DFT results

| Compound | Space group | Method | Absorption cross section per unit volume of a small sphere in water from 400 to 700 nm [μm²/μm³] | Absorption cross section per unit volume of a small sphere in water from 700 to 1350 nm [μm²/μm³] |
|---|---|---|---|---|
| LaAmO4 | R-3m | r2SCAN | 12 | 7.7 |
| ordered Zr₀.₅Ti₀.₅N | #141 | r2SCAN | 50 | 1.3 |
| ZnGa₃Al₂ | #2 | r2SCAN | 3.3 | 1.0 |
| La4As2Cl3 | P-3m1 | r2SCAN+rVV10 | 13 | 28 |